DFT results

Calculations on 6H-CdI2 (space group #156) (T/K = 300) with r²SCAN+rVV10 yield an intragrain lattice thermal conductivity along a for a grain size of 100 nm of 1.1 W/mK, a b-axis lattice thermal conductivity of a single 100 nm grain of 1.1 W/mK and a lattice thermal conductivity κ_L of an individual 100 nm crystallite along the c axis of 0.29 W/mK.
With hybrid DFT (HSE06), we obtain for orthorhombic CdP2O6 (space group #19) a calculated energy gap of 5.8 eV.
With DFT (PBEsol), we obtain for tetragonal C12H36Br2P4Tc (space group #121) (at 3 GPa) a DOS within ~0.4 eV of E_F of 0.061 states/eV per atom, a spin polarization around the Fermi energy of -68.23 % and a maximum site-projected spin moment of 0.879 Bohr magnetons.
With DFT (r2SCAN), we obtain for orthorhombic BaRh5P3 (space group #63) an average Bader charge of Ba of 1.31 e, an average Bader charge of Rh of -0.14 e and an average Bader charge of P of -0.21 e.